Calculated properties

Q: What does PBE give for hexagonal diamond Si [P63/mmc]?
A: The unit-cell volume is 81.70 Å³ and the number of atoms in the cell is 4.

Q: What does r2SCAN give for VMo2C2 [R-3m]?
A: The cell volume (hexagonal axes, Z = 3) is 165.3 Å³ and the volume per atom is 11.02 Å³.

Q: What does r2SCAN give for orthorhombic Ba4Mn3O9 [Imm2]?
A: The cell volume is 472.3 Å³ and the number of atoms in the cell is 32.

Q: What does r²SCAN+rVV10 give for tetragonal Br2Se2Zn3 [P-4m2]?
A: The volume of the conventional unit cell (Z = 1) is 175.3 Å³.

Q: What does PET-OMAD-S (machine-learned potential) give for trigonal As2Cu3Y [P-3m1]?
A: The unit-cell volume is 94.32 Å³, the number of formula units Z is 1 and the volume per atom is 15.72 Å³.

Task: estimate the r2SCAN result for monoclinic C4GeNbSi4 [Cm].
Answer: volume of the unit cell 252.9 Å³ and number of formula units Z 2

Q: What does TM give for orthorhombic CMoN2Nb2 [Amm2]?
A: The cell volume V (12 atoms) is 128.5 Å³ and the volume per atom is 10.71 Å³.

Q: What does r2SCAN give for rhombohedral NOZr6 [R32]?
A: The conventional cell volume (hexagonal axes, Z = 6) is 870.2 Å³.

Task: estimate the HSE06 result for ZrTi2N4 [Cmcm].
Answer: unit-cell volume (28 atoms) 286.7 Å³

Q: What does PBE give for SrPd2Sb2 [P4/nmm]?
A: The conventional cell volume (10 atoms) is 240.3 Å³.

Task: estimate the vdW-DF3-opt2 result for monoclinic IO7Sb5 [P2_1/c].
Answer: conventional cell volume 983.8 Å³, number of formula units Z 4 and volume per atom 18.92 Å³

Q: What does PBEsol give for monoclinic MnO4Ti [P2_1/c]?
A: The volume of the unit cell is 116.6 Å³ and the number of atoms in the cell is 12.

Task: estimate the PBE result for Ta2VO3 [P4/mmm].
Answer: unit cell volume (Z = 1) 71.58 Å³ and volume per atom 11.93 Å³

Q: What does r²SCAN+SOC give for monoclinic AlAsGaInP2 [C2]?
A: The cell volume is 548.7 Å³ and the number of formula units Z is 4.

Task: estimate the r2SCAN result for rhombohedral CInNb2 [R3m].
Answer: unit cell volume (hexagonal axes) 189.1 Å³ and number of atoms in the cell 12

Task: estimate the PBEsol result for cubic NNd3Pb [Pm-3m].
Answer: cell volume (5 atoms) 117.5 Å³

Task: estimate the r2SCAN result for tetragonal Al2InKTe4 [I422].
Answer: cell volume V (Z = 2) 509.0 Å³

Task: estimate the r²SCAN+rVV10 result for orthorhombic CsI2In [Pmma].
Answer: unit cell volume 337.0 Å³ and number of formula units Z 2

Q: What does PET-OMAD-S (machine-learned potential) give for AlLa [Pm-3m]?
A: The cell volume V (Z = 1) is 51.94 Å³.

Q: What does HSE06 give for In2B2PSbAs2 [Pm] (remark: doubtful: it relaxed to a cell whose proportions differ from the given one's by over 8%)?
A: The unit cell volume (Z = 1) is 166.4 Å³.

Task: estimate the Stillinger-Weber (force field) result for trigonal Cd4S7SeZn4 [P3m1].
Answer: conventional cell volume (16 atoms) 361.6 Å³

Q: What does r2SCAN give for orthorhombic BeMg6S8Zn [Amm2]?
A: The unit-cell volume (Z = 2) is 673.7 Å³.

Task: estimate the vdW-DF-cx result for Co2PdNiGe4 [Pm].
Answer: unit cell volume (Z = 1) 111.2 Å³

Task: estimate the HSE06 result for CaYAgS3 [P21/m].
Answer: conventional cell volume 267.6 Å³ and number of atoms in the cell 12

Task: estimate the r2SCAN result for LaY2In2 [P4/mbm].
Answer: unit cell volume 299.0 Å³ and number of atoms in the cell 10

Q: What does PET-OMat-S (machine-learned potential) give for orthorhombic Co3FeN2Ni2Zn2 [Fmmm]?
A: The unit cell volume is 424.5 Å³, the number of atoms in the cell is 40 and the volume per atom is 10.61 Å³.

Q: What does r²SCAN+rVV10 give for Zn3AlAs3 [C2221]?
A: The volume of the unit cell is 575.1 Å³ and the number of formula units Z is 4.

Task: estimate the MACE-MPA-0 (machine-learned potential) result for orthorhombic HfO8TiZr2 [C222].
Answer: unit cell volume 336.4 Å³ and number of formula units Z 2

Task: estimate the r²SCAN+rVV10 result for tetragonal F4HgSr [I4_1/amd].
Answer: unit-cell volume (24 atoms) 359.8 Å³

Q: What does r²SCAN+U give for rhombohedral LiNi8O16Zn7 [R-3m]?
A: The cell volume (hexagonal axes, 96 atoms) is 893.8 Å³ and the volume per atom is 9.310 Å³.

Q: What does r²SCANh give for monoclinic AgBO2 [Cc]?
A: The volume of the conventional unit cell is 232.6 Å³ and the number of formula units Z is 4.

Task: estimate the r²SCAN+rVV10 result for rhombohedral AgCs2Rb3Sb2 [R-3m].
Answer: volume of the conventional unit cell (hexagonal axes, Z = 3) 1002 Å³ and volume per atom 41.76 Å³